Simulation summary

Mg$_5$ZnO$_6$ [P-3m1, No. 164] by PET-OMat-S (machine-learned potential) -> unit cell volume 116.9 Å³, number of atoms in the cell 12
SrSn2Se4 [Fdd2] by r2SCAN+D4 (remark: it relaxed far from the starting structure) -> unit cell volume (Z = 32) 6841 Å³